DFT results

orthorhombic MgCd2S3 [Cmc21] | r2SCAN meta-GGA | constant-volume heat capacity at 50 K 43.2 J/(mol K) | constant-volume heat capacity at 100 K 82.2 J/(mol K) | constant-volume heat capacity at 200 K 123.0 J/(mol K) | constant-volume heat capacity at 298 K 136.2 J/(mol K) | constant-volume heat capacity at 600 K 146.4 J/(mol K) | constant-volume heat capacity at 1000 K 148.2 J/(mol K)
tetragonal NbSiO4 [I41/amd] | r2SCAN meta-GGA | constant-volume heat capacity at 50 K 7.2 J/(mol K) | constant-volume heat capacity at 100 K 32.4 J/(mol K) | constant-volume heat capacity at 200 K 73.8 J/(mol K) | constant-volume heat capacity at 298 K 98.4 J/(mol K) | constant-volume heat capacity at 600 K 130.8 J/(mol K) | constant-volume heat capacity at 1000 K 142.2 J/(mol K)
amorphous As–Sb–Se–S (17 at.% As, 50 at.% Sb, 24 at.% Se and 9 at.% S) | r2SCAN+rVV10 (remark: a learned potential made the glass) | S_vib at T = 300 K 5.28 k_B per atom | zero-point energy 22.9 meV/atom
orthorhombic CdVO3 [Pnma] | r2SCAN+U | phonon entropy Sph(50 K) 9.5 J/(mol K) | phonon entropy Sph(100 K) 30.5 J/(mol K) | phonon entropy Sph(200 K) 72.0 J/(mol K) | phonon entropy Sph(298 K) 106.5 J/(mol K) | phonon entropy Sph(600 K) 181.0 J/(mol K) | phonon entropy Sph(1000 K) 242.0 J/(mol K)
orthorhombic Y2FeSi2 [Immm] | r2SCAN meta-GGA | energy above the hull (EAH) 65 meV/atom | energy of cohesion 5.10 eV atom⁻¹ | Fermi-level density of states 0.46 per eV per atom | unrenormalized Sommerfeld coefficient γ0 5.40 mJ/(mol K²) | density 4.90 g cm⁻³
Sr2Au4Zn3Al [P-4m2] | r2SCAN meta-GGA | energy above the hull (EAH) 12 meV/atom | energy of cohesion 3.11 eV atom⁻¹ | Fermi-level density of states 0.40 per eV per atom | unrenormalized Sommerfeld coefficient γ0 9.4 mJ/(mol K²) | density 9.26 g cm⁻³ | formation energy with SOC -0.597 eV atom⁻¹
In3AsP2 [Cc] | r2SCAN+rVV10 | phonon entropy Sph(50 K) 30.0 J/(mol K) | phonon entropy Sph(100 K) 76.2 J/(mol K) | phonon entropy Sph(200 K) 150.6 J/(mol K) | phonon entropy Sph(298 K) 203.4 J/(mol K) | phonon entropy Sph(600 K) 303.0 J/(mol K) | phonon entropy Sph(1000 K) 378.6 J/(mol K)
6R-CaSi2 [R-3m] | r2SCAN meta-GGA | phonon entropy Sph(50 K) 3.6 J/(mol K) | phonon entropy Sph(100 K) 18.3 J/(mol K) | phonon entropy Sph(200 K) 50.1 J/(mol K) | phonon entropy Sph(298 K) 74.7 J/(mol K) | phonon entropy Sph(600 K) 123.3 J/(mol K) | phonon entropy Sph(1000 K) 160.8 J/(mol K)
FeSn2 [I4/mcm], +3% shear strain between [100] and [001] | PBEsol+DMFT | electronic specific heat coefficient Cel/T 43.29 mJ/(mol K²)
monoclinic CaScB3O7 [P21] | r2SCAN, harmonic | edge wavenumber ratio ν_high/ν_low for the first gap in the r2SCAN lattice vibration spectrum (1 in the absence of a gap) 1 | E_ZPE (r2SCAN) 106.8 meV/atom | lattice vibrational entropy (r2SCAN, T = 298 K) 126 J/(mol K)
tetragonal aluminum monoxycarbide (Al2CO) [P-4m2] | DFT (PBEsol) | minimum optical phonon frequency ω_min at the Γ point (imaginary modes negative) 299.3 cm^-1 | average linear thermal expansion coefficient at 300 K 5.107 ppm/°C | Grüneisen coefficient at a temperature of 300 K 0.907 | Cp (300 K) 67.48 J/(mol K) | absolute entropy at 298.15 K 52.04 J/(mol K)
BaY2O4 [Cmcm] | r2SCAN meta-GGA | constant-volume heat capacity at 50 K 26.6 J/(mol K) | constant-volume heat capacity at 100 K 70.0 J/(mol K) | constant-volume heat capacity at 200 K 125.3 J/(mol K) | constant-volume heat capacity at 298 K 148.4 J/(mol K) | constant-volume heat capacity at 600 K 167.3 J/(mol K) | constant-volume heat capacity at 1000 K 171.5 J/(mol K)
Zr6AgIn [Pm-3] | r2SCAN meta-GGA | energy above the hull (EAH) 31 meV/atom | energy of cohesion 5.08 eV atom⁻¹ | Fermi-level density of states 0.94 per eV per atom | unrenormalized Sommerfeld coefficient γ0 17.68 mJ/(mol K²) | density 7.33 g cm⁻³
tetragonal ordered Ag3Ta0.5Nb0.5S4 [P-4m2] | r2SCAN+rVV10 | constant-volume heat capacity at 50 K 68.8 J/(mol K) | constant-volume heat capacity at 100 K 117.6 J/(mol K) | constant-volume heat capacity at 200 K 165.6 J/(mol K) | constant-volume heat capacity at 298 K 182.4 J/(mol K) | constant-volume heat capacity at 600 K 195.2 J/(mol K) | constant-volume heat capacity at 1000 K 197.6 J/(mol K)
orthorhombic YAuGa2 [Cmcm] | r2SCAN meta-GGA | energy above the hull (EAH) 4 meV/atom | energy of cohesion 4.03 eV atom⁻¹ | Fermi-level density of states 0.34 per eV per atom | unrenormalized Sommerfeld coefficient γ0 3.24 mJ/(mol K²) | density 9.26 g cm⁻³ | formation energy with SOC -0.743 eV atom⁻¹
monoclinic Na4CrNp3N8 [C2/m] | r2SCAN meta-GGA | energy of cohesion 4.65 eV atom⁻¹ | Fermi-level density of states 0.06 per eV per atom | unrenormalized Sommerfeld coefficient γ0 2.1 mJ/(mol K²) | density 7.38 g cm⁻³ | formation energy with SOC -0.989 eV atom⁻¹
orthorhombic Ti6InSn [Amm2] | r2SCAN meta-GGA | energy above the hull (EAH) 7 meV/atom | energy of cohesion 4.48 eV atom⁻¹ | Fermi-level density of states 0.88 per eV per atom | unrenormalized Sommerfeld coefficient γ0 16.64 mJ/(mol K²) | density 5.97 g cm⁻³ | formation energy with SOC -0.265 eV atom⁻¹
cubic ordered In0.875Al0.125 [Fm-3m] | r2SCAN meta-GGA | energy of cohesion 2.48 eV atom⁻¹ | Fermi-level density of states 0.49 per eV per atom | unrenormalized Sommerfeld coefficient γ0 1.16 mJ/(mol K²) | density 6.87 g cm⁻³
MgNiO2 [P4/mmm] | r2SCAN+U, quasi-harmonic to first order, at constant pressure, with the electrons' part, if any | heat capacity at constant pressure at 300 K (r2SCAN+U) 78.4 J/(mol K)
orthorhombic Mo3Mn3B4 [Amm2] | r2SCAN meta-GGA | energy above the hull (EAH) 25 meV/atom | energy of cohesion 5.58 eV atom⁻¹ | Fermi-level density of states 0.31 per eV per atom | unrenormalized Sommerfeld coefficient γ0 7.4 mJ/(mol K²) | density 8.02 g cm⁻³
FeNiCu2 [P4mm] | r2SCAN meta-GGA | energy above the hull (EAH) 79 meV/atom | energy of cohesion 4.25 eV atom⁻¹ | Fermi-level density of states 0.52 per eV per atom | unrenormalized Sommerfeld coefficient γ0 4.92 mJ/(mol K²) | density 8.83 g cm⁻³
tetragonal ScPd2In4 [P4/mmm], element: Pd, at: M | r2SCAN, harmonic, at constant volume | molar heat capacity at constant volume at 298 K (harmonic, r²SCAN) 168.7 J/(mol K)
orthorhombic NiSi2P3 [Imm2], +3% uniaxial strain along [001], other dimensions held | PBEsol+DMFT | electronic specific heat coefficient Cel/T 3.882 mJ/(mol K²)
CoPt3 [I4/mmm] | PBEsol+DMFT | electronic specific heat coefficient Cel/T 73.48 mJ/(mol K²)
orthorhombic YNiC2 [Amm2] | r2SCAN meta-GGA | minimum optical phonon frequency ω_min at the Γ point (imaginary modes negative) 195.5 cm^-1 | average linear thermal expansion coefficient at 300 K 7.702 ppm/°C | Grüneisen coefficient at a temperature of 300 K 1.397 | Cp (300 K) 76.32 J/(mol K) | absolute entropy at 298.15 K 77.72 J/(mol K)
monoclinic bismuth diselenide (BiSe2) [C2/m] | r2SCAN+rVV10 | phonon entropy Sph(50 K) 26.4 J/(mol K) | phonon entropy Sph(100 K) 60.6 J/(mol K) | phonon entropy Sph(200 K) 106.2 J/(mol K) | phonon entropy Sph(298 K) 134.7 J/(mol K) | phonon entropy Sph(600 K) 186.3 J/(mol K) | phonon entropy Sph(1000 K) 224.1 J/(mol K)
cubic Pt4Cu3B3 [I-43d] | r2SCAN meta-GGA | energy above the hull (EAH) 3 meV/atom | energy of cohesion 5.50 eV atom⁻¹ | Fermi-level density of states 0.53 per eV per atom | unrenormalized Sommerfeld coefficient γ0 12.4 mJ/(mol K²) | density 14.15 g cm⁻³ | formation energy with SOC -0.188 eV atom⁻¹
tetragonal cobalt digermanide (CoGe2) [I4/mcm] | PBEsol+DMFT | electronic specific heat coefficient Cel/T 3.993 mJ/(mol K²)
monoclinic tantalum triselenide (TaSe3) [P21/m] | r2SCAN+rVV10, harmonic, at constant volume | molar heat capacity at constant volume at 298 K (harmonic, r²SCAN) 94.4 J/(mol K)
orthorhombic CoPt6Ni5 [Immm] | PBEsol+DMFT | electronic specific heat coefficient Cel/T 106.49 mJ/(mol K²)
Y2Ni5Zn5 [Pmmm] | r2SCAN meta-GGA | energy above the hull (EAH) 1 meV/atom | energy of cohesion 3.63 eV atom⁻¹ | Fermi-level density of states 0.51 per eV per atom | unrenormalized Sommerfeld coefficient γ0 14.5 mJ/(mol K²) | density 7.51 g cm⁻³
La2Mg4NiAg [Amm2] | r2SCAN meta-GGA | energy above the hull (EAH) 9 meV/atom | energy of cohesion 2.99 eV atom⁻¹ | Fermi-level density of states 0.49 per eV per atom | unrenormalized Sommerfeld coefficient γ0 9.12 mJ/(mol K²) | density 4.70 g cm⁻³